DFT results

| formula | space group | theory | result |
|---|---|---|---|
| beta′-CuZn | - | GGA-PBEsol | volume of the conventional unit cell (Z = 1) 24.72 Å³ |
| NaMnH₄ | Cmmm | GGA-PBEsol | volume of the conventional unit cell (Z = 2) 119.1 Å³ |
| Al4AsSb3 | I-42m | OFR2 | unit cell volume 437.9 Å³; number of formula units Z 2 |
| K2CuNbS4 | Fddd | PET-MAD-S 1.6 (machine-learned potential) | unit-cell volume 1695 Å³; number of atoms in the cell 64; volume per atom 26.48 Å³ |
| RbKSn2Sb2 | P4mm | vdW-DF2 | unit cell volume 258.0 Å³; number of formula units Z 1; volume per atom 43.00 Å³ |
| RbTlSe₂ | I4/mcm | r²SCAN+rVV10 | unit-cell volume (Z = 4) 487.8 Å³ |
| Ba₂P | I4₁/amd | GGA-PBEsol | unit cell volume (Z = 4) 551.7 Å³; volume per atom 45.97 Å³ |
| Ti2WRh9 | R3m | r²SCAN | unit cell volume (hexagonal axes) 503.3 Å³; number of atoms in the cell 36; volume per atom 13.98 Å³ |
| Rb₆Au₂IBr₃ | C2 | r²SCAN | unit-cell volume 1040 Å³; number of formula units Z 2 |
| Ag₂CoV₂Te₆ | C2/m | r²SCAN+rVV10 | cell volume V (22 atoms) 570.7 Å³ |
| Ca₅V₃O₁₃ | P6₃/m | r²SCAN+U | conventional cell volume 581.3 Å³; number of atoms in the cell 42; volume per atom 13.84 Å³ |
| WSSe | R3m | r²SCAN+D3(BJ) | conventional cell volume (hexagonal axes, Z = 3) 172.4 Å³ |
| CaIn₂PbI₃Br₃ | P1 | HSE | cell volume V 415.6 Å³; number of formula units Z 1 |
| Tl₆I₅F | C2/m | r²SCAN+rVV10 | unit cell volume 879.1 Å³; number of atoms in the cell 24; volume per atom 36.63 Å³ |
| Fe₃GaZn₂ | P4/mmm | r²SCAN | cell volume (6 atoms) 77.30 Å³; volume per atom 12.88 Å³ |
| Y₄PAsBiSb | P2/m | SOGGA | unit cell volume (Z = 1) 205.3 Å³ |